DFT results

With HSE06 + SOC, we obtain for InAs0.5P0.5/In0.9375Ga0.0625As on InP0.9375Sb0.0625(110) an electron barrier from the first layer into the second of -0.199 eV, a hole barrier from the first layer into the second of -0.264 eV, a calculated first layer's gap of 0.847 eV and a calculated second layer's gap of 0.385 eV.